## lanthanum copper oxyselenide (LaCuOSe) in P4/nmm
MS2 results
unit cell volume (Z = 2): 141.4 Å³

## CoF3·2H2O in C2/m
r2SCAN+rVV10 results
unit cell volume (20 atoms): 179.6 Å³

## TiAgSn in F-43m
PET-OMat-S (machine-learned potential) results
remark: not the ground state
unit cell volume (12 atoms): 257.3 Å³

## Ca3ZnAg2 in P4/mmm
MS2 results
unit cell volume: 148.9 Å³
number of formula units Z: 1
volume per atom: 24.82 Å³

## K3ZrSeBrF4 in I4mm
SCAN results
cell volume V (Z = 2): 488.4 Å³
volume per atom: 24.42 Å³

## beta-zirconium monosilicide
MACE-MPA-0 (machine-learned potential) results
unit cell volume: 140.6 Å³
number of atoms in the cell: 8

## TiAl3N4 in Pm-3m
DFT-PBEsol results
unit cell volume (Z = 1): 69.23 Å³

## ordered Ca0.2Sr0.8O in C2/m
DFT-r2SCAN results
unit cell volume: 331.9 Å³
number of atoms in the cell: 20
volume per atom: 16.60 Å³

## La2Pt4Al3 in Cmce
DFT-r2SCAN results
unit cell volume (Z = 4): 686.9 Å³

## CoPd5Ge2Si in Amm2
DFT-r2SCAN results
unit cell volume (Z = 2): 259.9 Å³

## Rb2AgGaBr6 in I4/m
r2SCAN+rVV10 results
unit cell volume: 596.4 Å³
number of atoms in the cell: 20

## SiGe in P-3m1
MACE-MPA-0 (machine-learned potential) results
unit cell volume: 174.4 Å³
number of formula units Z: 4
volume per atom: 21.80 Å³